DFT results

Calculations on In5Mg3Pt4 (#215) with DFT-LDA yield a unit cell volume of 246.0 Å³ and a number of atoms in the cell of 12. Calculations on NiO6SeSr (#149) with r2SCAN meta-GGA yield a volume of the conventional unit cell (9 atoms) of 110.3 Å³. Calculations on RuSi3W2Zr3 (#38) with MACE-MPA-0 (machine-learned potential) yield a volume of the conventional unit cell (Z = 2) of 296.2 Å³. Calculations on CuLuS2 (#62) with HSE06 hybrid DFT yield a cell volume of 322.1 Å³, a number of atoms in the cell of 16 and a volume per atom of 20.13 Å³. Calculations on AlN4ScY2 (#160) with GGA-PBE yield a volume of the conventional unit cell (hexagonal axes) of 296.6 Å³ and a number of formula units Z of 3. Calculations on Pb2SeTe (P-4m2) with rev-vdW-DF2 yield a cell volume of 182.0 Å³ and a number of formula units Z of 1. Calculations on Ag2CaS4Si (#23) with r2SCAN+rVV10 yield a unit-cell volume (Z = 2) of 332.6 Å³ and a volume per atom of 20.79 Å³. Calculations on B19 PtV (#51) with SevenNet-0 (machine-learned potential) yield a volume of the conventional unit cell of 57.10 Å³ and a number of atoms in the cell of 4. Calculations on Al2MoZn (#119) with r2SCAN meta-GGA yield a unit cell volume (8 atoms) of 115.9 Å³. Calculations on La2PtSi3 (#25) with GGA-PBEsol yield a unit cell volume (Z = 1) of 127.8 Å³. With MACE-MPA-0 (machine-learned potential), we obtain for HfO6PbSc2 (#146) a volume of the conventional unit cell (hexagonal axes) of 402.4 Å³ and a number of formula units Z of 3. With r2SCAN meta-GGA, we obtain for V2CuSn (P4mm) a cell volume V (Z = 2) of 122.6 Å³ and a volume per atom of 15.32 Å³.